| Compound | Space group | Method | Result |
|---|---|---|---|
| monoclinic Ti(PO<sub>4</sub>)F | C2/c | r2SCAN shifted to the HSE06 gap | refractive index at long wavelengths 1.88; electronic permittivity 3.52; refractive index at 589 nm 1.93; birefringence at long wavelengths 0.183; birefringence at 589 nm 0.215; Abbe number 21 |
| Ni2CoMn3(PO4)6 | P1 | r2SCAN+U shifted to the HSE06 gap | refractive index at long wavelengths 1.98; electronic permittivity 3.90; refractive index at 589 nm 2.20; birefringence at long wavelengths 0.045; birefringence at 589 nm 0.183; onset of direct absorption at 1 per μm 2.16 eV |
| monoclinic Pb<sub>3</sub>Se<sub>2</sub>Br<sub>2</sub> | C2/m | r2SCAN shifted to the HSE06 gap + SOC | refractive index at long wavelengths 3.12; electronic permittivity 9.75; refractive index at 589 nm 3.86; birefringence at long wavelengths 0.544; birefringence at 589 nm 0.981; onset of direct absorption at 1 per μm 1.21 eV |
| cubic Rb<sub>2</sub>KIrF<sub>6</sub> | Fm-3m | r2SCAN shifted to the HSE06 gap + SOC | refractive index at long wavelengths 1.50; electronic permittivity 2.26; refractive index at 589 nm 1.51; Abbe number 81; onset of direct absorption at 1 per μm 8.05 eV; calculated onset above band gap 3.64 eV |
| tetragonal ZnNi<sub>2</sub>O<sub>4</sub> | I4<sub>1</sub>/a | r2SCAN+U shifted to the HSE06 gap | refractive index at long wavelengths 2.69; electronic permittivity 7.22; refractive index at 589 nm 3.57; birefringence at long wavelengths 0.061; birefringence at 589 nm 0.386; onset of direct absorption at 1 per μm 2.14 eV |
| trigonal MnSnTeO<sub>6</sub> | P-31c | r2SCAN+U shifted to the HSE06 gap | refractive index at long wavelengths 1.93; electronic permittivity 3.72; refractive index at 589 nm 1.97; birefringence at long wavelengths 0.068; birefringence at 589 nm 0.067; Abbe number 29 |
| tetragonal KVCl<sub>4</sub> | I4<sub>1</sub>/amd | r2SCAN+U+rVV10 shifted to the HSE06 gap | refractive index at long wavelengths 1.63; electronic permittivity 2.66; refractive index at 589 nm 1.66; birefringence at long wavelengths 0.035; birefringence at 589 nm 0.040; Abbe number 25 |
| triclinic BaAg<sub>2</sub>SnTe<sub>3</sub>S | P1 | r2SCAN+rVV10 shifted to the HSE06 gap | refractive index at long wavelengths 2.90; electronic permittivity 8.41; refractive index at 589 nm 3.33; birefringence at long wavelengths 0.266; birefringence at 589 nm 0.569; onset of direct absorption at 1 per μm 1.48 eV |